Computed values

Within MACE-MPA-0 (machine-learned potential), Pt7Ni (Fm-3m) (+2% biaxial strain in the (001) plane) is found to have a strain energy Es of 6.929 meV/atom and an avg. in-plane stress (+ = tension) of 3.395 GPa.

CuIn2AsSe2 (I-4m2, No. 119) ((001)-plane biaxial strain: +3%) was studied in GGA-PBEsol, where its strain energy Es equals 8.649 meV/atom and its avg. in-plane stress (+ = tension) equals 1.808 GPa.

Within rigid-ion Morse (force field), monocalcium aluminate (CaAl2O4) (P21/m, No. 11) ((001)-plane biaxial strain: +0.8%) is found to have a strain energy Es of 1.567 meV/atom and an avg. in-plane stress (+ = tension) of 3.030 GPa.

Within r²SCAN, BaCdOPo (P63mc, No. 186) ((10-10)-plane biaxial strain: +1.5%) is found to have a strain energy Es of 2.377 meV/atom and an avg. in-plane stress (+ = tension) of 0.840 GPa.

SnSiGe2 (P3m1) (+1.5% uniaxial strain along [1-100]) was studied in GFN1-xTB (tight binding), where its strain energy Es equals 1.197 meV/atom and its σ (uniaxial, tension positive) equals 1.080 GPa.

Pd2Cu2Ag3 (Cm) (+2% biaxial strain in the (010) plane) was studied in EAM (force field), where its strain energy Es equals 2.669 meV/atom and its avg. in-plane stress (+ = tension) equals 1.271 GPa.

Within GFN1-xTB (tight binding), ordered Si0.5Sn0.5 (P63mc, No. 186) ((0001)-plane biaxial strain: -1%) is found to have a strain energy Es of 1.668 meV/atom and an avg. in-plane stress (+ = tension) of -0.997 GPa.

Rb2PdF3Cl (Amm2, No. 38) (strained +6.75% in shear between [001] and [010]) was studied in SevenNet-l3i5 (machine-learned potential), where its strain energy Es equals 4.073 meV/atom and its shear stress σs equals 0.784 GPa.